First-principles data

* PtPdNi2 (R3m), (11-20) surface, 4.0 Å film: r2SCAN meta-GGA mean NN distance 2.448 angstrom, slab thickness between the outermost nuclei 2.729 angstrom, minimum interatomic distance 2.243 angstrom